Compound, Space group, Functional, "Resistivity times mean free path, ρλ (in the basal plane) [10⁻¹⁶ Ω m²]", "Resistivity times mean free path, ρλ (along c) [10⁻¹⁶ Ω m²]"
TiNbC, "P3m1, no. 156", DFT-PBEsol, 8.120, 9.533